Computed values

crystal  symmetry  method  result
tetragonal CaTeMoO₆  P-42₁m  rev-vdW-DF2  unit cell volume (18 atoms) 258.1 Å³; volume per atom 14.34 Å³
Ru5Ni3  C2/m  DFT-r2SCAN  unit cell volume 200.3 Å³; number of atoms in the cell 16; volume per atom 12.52 Å³
Cs4AgCa3F12  Im-3m  DFT-r2SCAN  unit cell volume 730.8 Å³; number of formula units Z 2
ilmenite CdTiO3  R-3  vdW-DF-cx  unit cell volume (hexagonal axes, Z = 6) 352.8 Å³; volume per atom 11.76 Å³
InGa3As4  Pm  DFT (LDA)  unit cell volume 188.0 Å³; number of formula units Z 1
orthorhombic SnCu₂SeTe₂  Cmc2₁  DFT-r2SCAN  unit cell volume (24 atoms) 645.4 Å³
trigonal Ga₂InAs₃  P3m1  DFT (LDA)  unit cell volume (Z = 1) 144.1 Å³
orthorhombic Sr₈Ti₇O₂₄  Aea2  r2SCAN+U  unit cell volume (Z = 4) 1895 Å³; volume per atom 12.15 Å³
tetragonal Fe₂ErB₂  I4/mmm  DFT-PBE  unit cell volume 119.6 Å³; number of atoms in the cell 10
A-type Gd₂O₃  -  MACE-MPA-0 (machine-learned potential)  unit cell volume (5 atoms) 72.16 Å³
orthorhombic SiB₃  Imma  DFT-r2SCAN  unit cell volume (Z = 16) 651.5 Å³; volume per atom 10.18 Å³
monoclinic AgW₃  P2/m  rev-vdW-DF2  unit cell volume 64.97 Å³; number of formula units Z 1
trigonal ordered Sn₀.₅Ge₁.₅C  P3m1  DFT (LDA)  unit cell volume (6 atoms) 100.3 Å³; volume per atom 16.72 Å³
cubic AlCuPtTi  F-43m  r2SCAN+rVV10  unit cell volume 226.5 Å³; number of atoms in the cell 16
orthorhombic CoWB  Pnma  DFT-PBE  unit cell volume 123.4 Å³; number of formula units Z 4
rhombohedral ordered W₁.₅Mo₁.₅Al  R32  DFT-r2SCAN  unit cell volume (hexagonal axes, 24 atoms) 366.0 Å³; volume per atom 15.25 Å³